DFT results

We ran r²SCAN on hexagonal MgIr3B (P-62m, hexagonal) and found that its states at the Fermi level per eV per atom of its element (Ir 5d) is 0.78 and its states at the Fermi level per eV per atom of its element (B 2p) is 0.12.
We ran HSE06 on Ba2SrCaTe4 (P2/m) and found that its energy of formation is -2.0 eV/atom.
When orthorhombic ScCoC2 (Amm2, orthorhombic) is calculated with PBEsol, the bulk modulus is 197 GPa.
When a cubic VOs(1 1 1) slab (Pm-3m, cubic) (terminated by V over Os) is calculated with r²SCAN, the work function is 3.7 eV.
When TlNpO3 (P4/mbm) is calculated with r²SCAN, the net moment is 0.4 μB/atom.
We ran r2SCAN+rVV10 on the ZrSi2(010) [Cmcm]/MgO2H2(0001) [P-3m1] interface and found that its shortest distance across is 2.36 Å.
We ran HSE06 on orthorhombic Bi2WO6 (bismuth tungstate) (Aea2, orthorhombic) (under 6 GPa) and found that its computed smallest direct gap is 2.863 eV.
When monoclinic Li2CrOCl5 (Cm, monoclinic) is calculated with PBEsol, the lowest optical phonon at the zone centre (negative if imaginary) is 31.01 cm⁻¹.